r2SCAN meta-GGA predicts that the yttrium cobalt silicide YCo2Si2 (I4/mmm) has a unit cell volume of 144.3 Å³ and a number of formula units Z of 2. r2SCAN+rVV10 predicts that Ba3As2S8 (R-3m) has a unit cell volume (hexagonal axes, Z = 3) of 1026 Å³. DFT (PBEsol) gives Ag2HgSiOTe3 (Cm) a unit cell volume of 438.4 Å³ and a number of formula units Z of 2. vdW-DF-cx predicts that GeSi3 (Fmm2) has a unit cell volume of 351.0 Å³, a number of atoms in the cell of 16 and a volume per atom of 21.94 Å³. AM05 gives the magnesium lithium nitride MgLiN (P42/mmc) a unit cell volume (Z = 2) of 69.41 Å³. DFT (PBEsol) gives AlCu (R-3m) a unit cell volume (hexagonal axes) of 79.41 Å³ and a number of atoms in the cell of 6. DFT (PBEsol) predicts that Pb3Si4C5 (P3m1) has a unit cell volume of 194.3 Å³ and a number of formula units Z of 1. r2SCAN+rVV10 predicts that C12H36Cl3CrO6S6 (R-3) has a unit cell volume (hexagonal axes) of 1968 Å³ and a number of formula units Z of 3. r2SCAN meta-GGA gives the bismuth hafnium niobium oxide BiHfNbO6 (P42nm) a unit cell volume of 242.8 Å³ and a number of formula units Z of 2. r2SCAN+rVV10 gives the rubidium molybdenum fluoride Rb2MoF8 (Pnma) a unit cell volume of 658.7 Å³, a number of atoms in the cell of 44 and a volume per atom of 14.97 Å³. HSEsol predicts that the Au-Pd-In compound AuPd4In (Cmmm) has a unit cell volume of 187.0 Å³ and a number of atoms in the cell of 12. WC predicts that SnY4SbS2 (P2/m) has a unit cell volume of 196.7 Å³ and a number of formula units Z of 1. HSE06 hybrid DFT predicts that the rhodium palladium nickel germanide RhPdNi2Ge2 (P4mm) has a unit cell volume (Z = 1) of 78.20 Å³. PET-MAD-S 1.6 (machine-learned potential) gives cinnabar-type mercury telluride a unit cell volume (6 atoms) of 199.8 Å³ and a volume per atom of 33.30 Å³. vdW-DF-cx gives the lead titanium antimonide PbTiSb2 (R3m) a unit cell volume (hexagonal axes, Z = 3) of 429.4 Å³. r2SCAN+rVV10 predicts that the tantalum rhenium technetium antimonide TaReTcSb (P4/nmm) has a unit cell volume of 129.6 Å³, a number of atoms in the cell of 8 and a volume per atom of 16.20 Å³. DFT (PBEsol) gives chalcopyrite copper indium telluride a unit cell volume of 473.0 Å³ and a number of formula units Z of 4. r2SCAN meta-GGA gives Ba3Ge2Si (Pnma) a unit cell volume of 806.2 Å³ and a number of formula units Z of 4. PET-OMAD-S+D3(BJ) (machine-learned potential) gives Ga4In2P5As (Cm) a unit cell volume (Z = 2) of 518.1 Å³. r2SCAN meta-GGA gives B1 titanium carbide a unit cell volume of 81.04 Å³ and a number of atoms in the cell of 8. SevenNet-0 (machine-learned potential) predicts that Ruddlesden–Popper Cd2Cs3Cl7 has a unit cell volume (Z = 2) of 797.0 Å³. PBE+U predicts that the copper scandium aluminum oxide Cu2ScAlO4 (P-3m1) has a unit cell volume of 93.24 Å³ and a number of formula units Z of 1. MACE-MPA-0 (machine-learned potential) predicts that the potassium yttrium oxide KYO2 (R-3m) has a unit cell volume (hexagonal axes) of 199.6 Å³ and a number of atoms in the cell of 12. r2SCAN+D4 gives phosphorus tetroxide (C2/c) a unit cell volume (Z = 4) of 643.7 Å³ and a volume per atom of 13.41 Å³.